{"formula": "Ba5Ta2O10", "sg": "Cmc21, no. 36", "xc": "r²SCAN", "occupation n_5p per Ba atom": 5.9, "centre of gravity of the occupied Ba 5p states with respect to the top of the valence band [eV]": -11.08, "occupation n_5d per Ta atom": 2.4, "centre of gravity of the occupied Ta 5d states with respect to the top of the valence band [eV]": -3.67, "occupation n_2p per O atom": 5.2, "centre of gravity of the occupied O 2p states with respect to the top of the valence band [eV]": -2.10}
{"formula": "La3RuPd2", "sg": "Cmmm, no. 65", "xc": "r²SCAN", "free-carrier plasma frequency [eV]": 3.51, "rms Fermi velocity ⟨v_F²⟩^(1/2) [×10⁵ m/s]": 4.44, "figure of merit ρ0λ [×10⁻¹⁶ Ω m²]": 18.9, "ħω_p,min [eV]": 3.28, "maximum plasma frequency [eV]": 3.71, "product of bulk resistivity and mean free path (ρ0λ) along the optimal axis [×10⁻¹⁶ Ω m²]": 17.1}
{"formula": "(102) LuNi surface", "sg": "Pnma, no. 62", "case": "spin polarization neglected", "xc": "r²SCAN", "surface energy γ [J/m^2]": 1.44}
{"formula": "V2CrS6", "sg": "P-31m, no. 162", "xc": "PBEsol+DMFT", "largest long-lived d-shell local moment in the paramagnetic state [μB]": 2.444, "maximum instantaneous local moment of a d shell [μB]": 2.882}
{"formula": "metanatrolite (Na2Al2Si3O10)", "sg": "C2", "xc": "r²SCAN", "frequency of the strongest IR mode [cm⁻¹]": 956, "maximum IR mode intensity [km/mol]": 1072, "IR intensity summed over all modes [km/mol]": 10212, "highest polar longitudinal optical phonon frequency [cm⁻¹]": 1134}
{"formula": "Mg2CoNb2O8", "sg": "C2/c", "xc": "r²SCAN+U", "elastic tensor component C11 [GPa]": 238, "elastic tensor component C12 [GPa]": 106, "elastic tensor component C13 [GPa]": 102, "elastic tensor component C22 [GPa]": 249, "elastic tensor component C23 [GPa]": 110, "elastic tensor component C33 [GPa]": 280}
{"formula": "YScAlN3", "sg": "P3m1", "case": "+1.6% uniaxial strain along [1-100]", "xc": "r²SCAN", "cell volume per atom [A^3/atom]": 11.5}
{"formula": "TaRu3", "sg": "R-3m, no. 166", "xc": "r²SCAN", "resistivity–mean free path product along the worst axis [×10⁻¹⁶ Ω m²]": 9.79}